Q: What does r2SCAN give for LaPd2CuGa2 [No. 65]?
A: The plasma frequency is 4.91 eV, the rms Fermi velocity is 5.08 ×10⁵ m/s, the resistivity times mean free path is 11.4 ×10⁻¹⁶ Ω m², the lowest plasma frequency is 3.78 eV, the highest plasma frequency is 6.13 eV and the resistivity times mean free path along best axis is 8.13 ×10⁻¹⁶ Ω m².

Q: What does r2SCAN give for AgAu7Ga2 [No. 139]?
A: The plasma frequency is 7.46 eV, the rms Fermi velocity is 11.7 ×10⁵ m/s, the resistivity times mean free path is 10.7 ×10⁻¹⁶ Ω m², the lowest plasma frequency is 7.45 eV, the highest plasma frequency is 7.46 eV and the resistivity times mean free path along best axis is 10.6 ×10⁻¹⁶ Ω m².